Simulation summary

With r²SCAN, we obtain for the 119Sn Mössbauer effect in CrSn2O5 (No. 2) a mean isomer shift against CaSnO3 or SnO2 of 0.45 mm/s.
With r²SCAN, we obtain for the 119Sn Mössbauer effect in BaRhPdSn2 (No. 129) a mean isomer shift against CaSnO3 or SnO2 of 1.90 mm/s.
Calculations on the 119Sn Mössbauer effect in Ca2IrPdSn4 (No. 38) with r²SCAN yield a mean isomer shift against CaSnO3 or SnO2 of 1.93 mm/s.
With r²SCAN, we obtain for the 119Sn Mössbauer spectrum of Sr3GaSn2 (Pnma) a mean isomer shift against CaSnO3 or SnO2 of 1.96 mm/s.